{"compound": "Cu₂PdSi", "space_group": "Cmcm, no. 63", "method": "DFT-r2SCAN", "Bader volume averaged over Cu sites [Å3]": 11.5, "Bader volume averaged over Pd sites [Å3]": 16.2, "Bader volume averaged over Si sites [Å3]": 11.7}
{"compound": "Yb₂Pd₃Ga₉", "space_group": "C2/c, no. 15", "method": "DFT-r2SCAN", "Bader volume averaged over Yb sites [Å3]": 15.7, "Bader volume averaged over Pd sites [Å3]": 19.6, "Bader volume averaged over Ga sites [Å3]": 16.2}
{"compound": "SnGe₂Br₆", "space_group": "P3̄m1, no. 164", "method": "r2SCAN+rVV10", "Bader volume averaged over Sn sites [Å3]": 22.5, "Bader volume averaged over Ge sites [Å3]": 17.9, "Bader volume averaged over Br sites [Å3]": 36.0}
{"compound": "NbRh₃Al₂", "space_group": "P4/mmm, no. 123", "method": "DFT-r2SCAN", "Bader volume averaged over Nb sites [Å3]": 13.8, "Bader volume averaged over Rh sites [Å3]": 20.2, "Bader volume averaged over Al sites [Å3]": 4.9}
{"compound": "zirconium molybdate", "space_group": "Pmn2₁, no. 31", "method": "DFT-r2SCAN", "Bader volume averaged over Zr sites [Å3]": 10.2, "Bader volume averaged over Mo sites [Å3]": 11.0, "Bader volume averaged over O sites [Å3]": 18.0}
{"compound": "Ca2Ni2Ga", "space_group": "Immm", "method": "DFT-r2SCAN", "Bader volume averaged over Ca sites [Å3]": 14.5, "Bader volume averaged over Ni sites [Å3]": 22.0, "Bader volume averaged over Ga sites [Å3]": 23.2}
{"compound": "Cs₃Al₂As₃", "space_group": "P2₁/m, no. 11", "method": "r2SCAN+rVV10", "Bader volume averaged over Cs sites [Å3]": 36.7, "Bader volume averaged over Al sites [Å3]": 7.8, "Bader volume averaged over As sites [Å3]": 41.6}
{"compound": "C₈H₈CdN₆S₂", "space_group": "P2₁/c, no. 14", "method": "r2SCAN+rVV10", "Bader volume averaged over Cd sites [Å3]": 15.5, "Bader volume averaged over C sites [Å3]": 10.3, "Bader volume averaged over N sites [Å3]": 15.4, "Bader volume averaged over H sites [Å3]": 5.3, "Bader volume averaged over S sites [Å3]": 28.9}
{"compound": "Eu2Ni4GeSi3", "space_group": "P4mm", "method": "DFT-r2SCAN", "Bader volume averaged over Eu sites [Å3]": 17.5, "Bader volume averaged over Ni sites [Å3]": 14.1, "Bader volume averaged over Ge sites [Å3]": 18.4, "Bader volume averaged over Si sites [Å3]": 16.3}
{"compound": "C₈H₆N₂S₆", "space_group": "P2₁/c, no. 14", "method": "r2SCAN+rVV10", "Bader volume averaged over C sites [Å3]": 9.2, "Bader volume averaged over H sites [Å3]": 6.2, "Bader volume averaged over N sites [Å3]": 10.4, "Bader volume averaged over S sites [Å3]": 26.6}
{"compound": "BaGeS₃", "space_group": "P2₁/c, no. 14", "method": "r2SCAN+rVV10", "Bader volume averaged over Ba sites [Å3]": 28.1, "Bader volume averaged over Ge sites [Å3]": 12.5, "Bader volume averaged over S sites [Å3]": 30.2}
{"compound": "Ba₃RhAg₂", "space_group": "Pnma, no. 62", "method": "DFT-r2SCAN", "Bader volume averaged over Ba sites [Å3]": 32.7, "Bader volume averaged over Rh sites [Å3]": 29.6, "Bader volume averaged over Ag sites [Å3]": 38.5}